DFT results

At the mBEEF level, La4SiSbTe2 [Imma] shows an electronic density of states near the Fermi level (within about 0.4 eV) of 0.386 states/eV per atom. At the LAK level, a neutral Se-on-Pt antisite defect in TaPtSe2Te2 [P-3m1] (24 atoms/cell) shows an electronic density of states near the Fermi level (within about 0.4 eV) of 0.349 states/eV per atom. According to GGA-PBEsol, Zn2HgGe3As6 [C2] has an electronic density of states near the Fermi level (within about 0.4 eV) of 0.144 states/eV per atom, a G_Hill of 30.33 GPa, an aggregate Young's modulus Y (VRH) of 78.75 GPa, a Poisson's ratio (Hill) of 0.298, a polycrystalline longitudinal sound velocity of 4.218 km s⁻¹ and a speed of sound (shear waves, polycrystal) of 2.261 km s⁻¹. At the r²SCAN level, a neutral Mo monovacancy (14-fold site) in ZrTa5Mo6 [C2/m] (24 atoms/cell) shows an electronic density of states near the Fermi level (within about 0.4 eV) of 0.938 states/eV per atom.